Calculated properties

r2SCAN run on Cs2I6O18Pt (space group R-3, No. 148) finished: calculated minimum direct band gap with spin-orbit coupling = 2.74 eV